Calculated properties

| Formula | Symmetry | System | Theory | Remark | Result |
|---|---|---|---|---|---|
| Ba2CaZn | P4/mmm | - | DFT-r2SCAN | - | resistivity times mean free path along worst axis 24.6 ×10⁻¹⁶ Ω m²; spin polarisation of current -5 % |
| Mn2PaNbO8 | P1 | - | r2SCAN+U shifted to the HSE06 gap | - | onset of direct absorption at 1 per μm 3.41 eV; computed onset above band gap 0.28 eV; onset of direct absorption at 10 per μm 3.85 eV; direct absorption at 589 nm 0.00 per μm; efficiency of an ideal solar cell 0.5 μm thick by direct absorption 1.6 % |
| HfTaB2 | Amm2 | - | r2SCAN+rVV10 | - | density 13.26 g/cm³; energy above competing phases 10 meV/atom; cohesive energy 7.76 eV/atom; states at Fermi level 0.30 per eV per atom |
| ternary skutterudite Ge3Ir2S3 | R-3 | arsenic-for-sulfur substitution (As(S)), 18f site at (0.05, 0.6, 0.1) | DFT-HSE06 | - | transition level above valence band (0/-1) 0.01 eV; transition level below conduction band (0/-1) 1.58 eV |
| Ir4CuAl3 | P4/mmm | - | DFT-PBEsol | - | bulk modulus 250 GPa |
| IrGeSe | P2_1 | - | SCAN | doubtful: it includes the strain energy of another functional's geometry | energy of formation -0.5 eV per atom |
| olivine-type NaTmGeO4 | - | - | DFT-r2SCAN | - | density 5.83 g/cm³; energy above competing phases -33 meV/atom |
| Pd2SnSb | Pmma | - | DFT-r2SCAN | - | energy of formation -0.5 eV per atom |
| MgHgSeS | R3m | holes | HSE06+SOC | - | Seebeck coefficient at 900 K (doping 1e+18 per cm³) 632 μV/K; Seebeck coefficient at 900 K (doping 1e+19 per cm³) 439 μV/K; Seebeck coefficient at 900 K (doping 1e+20 per cm³) 251 μV/K; Seebeck coefficient at 900 K (doping 1e+21 per cm³) 110 μV/K |
| LiK2BiF6 | R-3 | - | DFT-HSE06 | - | computed smallest direct gap 6.396 eV |
| Sc3MnC4 | Immm | - | DFT-r2SCAN | - | largest atomic moment 2.56 μB; magnetisation 0.00 T; size of the spin polarisation at Fermi level 0.00 %; lead of parallel spins over the best other order -43 meV per magnetic atom |
| NbRhGe | F-43m | conduction-band electrons | HSE06+SOC | - | Seebeck coefficient at 600 K (doping 1e+18 per cm³) -523 μV/K; Seebeck coefficient at 600 K (doping 1e+19 per cm³) -327 μV/K; Seebeck coefficient at 600 K (doping 1e+20 per cm³) -150 μV/K; Seebeck coefficient at 600 K (doping 1e+21 per cm³) -48 μV/K |
| Sr2PtSnO6 | P2_1/c | - | DFT-r2SCAN | - | shear modulus 71.1 GPa; Young's modulus 187 GPa; Poisson ratio 0.32; density 7.57 g/cm³; hydrostatic bulk modulus 168 GPa; universal anisotropy index 0.18 |
| Ba2VSe5 | Cm | - | r2SCAN+rVV10 | - | energy of formation -1.4 eV per atom |
| W3MoS14 | P3m1 | - | G₀W₀@r2SCAN (with r2SCAN's spin-orbit coupling added) | - | computed least direct gap by G0W0 with spin-orbit coupling 1.86 eV; computed excess of the least direct gap over the band gap by G0W0 with spin-orbit coupling 0.32 eV |
| Pt12In3Ga | P4/mmm | - | DFT-r2SCAN | - | states at Fermi level with spin-orbit coupling 0.70 per eV per atom |
| WRh5 | Cmmm | - | DFT-r2SCAN | - | bulk modulus 290 GPa |
| ZnV2O4 | I41/a | neutral O vacancy, O-rich | r2SCAN+U | - | change of net moment 0.0 μB |
| C10H12F2O2S | P2_1 | - | r2SCAN+rVV10 | - | hole mass (at 5° from a) 3.1 m_e; hole mass (along b) 8.4 m_e; hole mass (at 5° from the normal to the ab plane) 10 m_e |
| KMgPO4·H2O | Pmn2_1 | - | DFT-r2SCAN | - | electron Frohlich coupling 3.34; electron polaron binding 186 meV; electron polaron mass 0.98 m_e; mean longitudinal polar phonon 53 meV |
| CaY3Pt2 | Pmc2_1 | - | DFT-r2SCAN | - | shear modulus 21.3 GPa; Young's modulus 57.8 GPa; Poisson ratio 0.36; density 7.59 g/cm³; hydrostatic bulk modulus 66.7 GPa; universal anisotropy index 0.20 |
| ZnCd2S3 | Cmc2_1 | - | DD-r2SCANH | - | computed band gap 3.1 eV |
| gallogermanate bromide sodalite (Na4Ga3Ge3O12Br) | - | - | DFT-r2SCAN | - | mean phonon frequency (Na) 191 cm-1; mean phonon frequency (Ga) 255 cm-1; mean phonon frequency (Ge) 303 cm-1; mean phonon frequency (O) 471 cm-1; mean phonon frequency (Br) 78 cm-1 |
| Ca2SnTe3 | Immm | - | r2SCAN+rVV10 | - | nearest neighbours (Ca–Te) 3.17 Å; nearest neighbours (Sn–Te) 3.17 Å |